| Formula | Functional | Remark | Result |
|---|---|---|---|
| InGaN2 (100) [wurtzite (11-20)] covered by MgB2 (0001) | r2SCAN+rVV10 | this method failed a lab check: work of separation | work of separation (WoS) 3.02 J m-2 |
| hexagonal MoTe2 (0001) covered by Sc2Si2O7 (010) | r2SCAN+rVV10 | - | work of separation (WoS) 0.437 J m-2; minimum interfacial distance 3.04 Å; interfacial dipole shift 0.0680 eV |
| Pb2O3 (10-1) covered by PbS (110) | r2SCAN+rVV10 | - | work of separation (WoS) 0.89 J m-2; minimum interfacial distance 2.42 Å; interfacial dipole shift -0.37 eV |
| NdZn (100) covered by HoS (100), coincidence cell 2 | r2SCAN+rVV10 | - | work of separation (WoS) 1.40 J m-2; minimum interfacial distance 2.41 Å; contact potential difference Φ(HoS) − Φ(NdZn) -1.72 eV |
| MgNb2O6 (010) covered by Mo5Si3 (110) | r2SCAN+rVV10 | this method failed a lab check: work of separation | work of separation (WoS) 1.77 J m-2 |
| Bi2Se3 (0001) covered by Ti5Al2C3 (0001) | r2SCAN+rVV10 | this method failed a lab check: work of separation | work of separation (WoS) 3.13 J m-2 |
| I4/mmm ZrH2(101) on Fm-3m CsF(100) | r2SCAN+rVV10 | this method failed a lab check: work of separation | work of separation (WoS) 0.44 J m-2 |
| ZnTiO3 (0001) covered by FeNi3 (111) | r2SCAN+rVV10 | this method failed a lab check: work of separation | work of separation (WoS) 1.30 J m-2 |
| Fm-3m PaAs(100) on P-4m2 Ga2AsP(001) [zincblende (100)] | r2SCAN+rVV10 | this method failed a lab check: work of separation | work of separation (WoS) 1.78 J m-2 |
| CaSnF6 (01-12) covered by Al (100) | r2SCAN+rVV10 | this method failed a lab check: work of separation | work of separation (WoS) 0.275 J m-2 |
| hexagonal BN (0001) covered by Yb (111) | r2SCAN+rVV10 | this method failed a lab check: work of separation | work of separation (WoS) 0.277 J m-2 |
| R-3c IrF3(10-14) on F-43m GaAs(110) | r2SCAN+rVV10 | - | work of separation (WoS) 2.36 J m-2; minimum interfacial distance 1.95 Å; interfacial dipole shift 2.72 eV |
| MgGeN2 (010) covered by TaO2 (100) | r2SCAN+rVV10 | this method failed a lab check: work of separation | work of separation (WoS) 2.58 J m-2 |
| Rh (001) deposited on orthorhombic perovskite-structured CaTiO3 (001) | r2SCAN+rVV10 | this method failed a lab check: a work of adhesion's change between two substrates | interfacial cleavage energy 1.59 J m-2; W_adh (upper limit 2 × metal surface energy) 1.59 J m-2; wetting angle θ 119 deg |
| Sr3V2O8 (0001) covered by Ti3AlN (111) | r2SCAN+rVV10 | this method failed a lab check: work of separation | work of separation (WoS) 1.61 J m-2 |